DFT results

compound	symmetry	functional	real part of the dielectric constant at a wavelength of 633 nm	ε_2 at 633 nm
trigonal Mn₂Ni₄Zn₃	P3̄m1, no. 164	r²SCAN	-3.0	17
Ta2BeP	P21/m	r²SCAN	3.2	20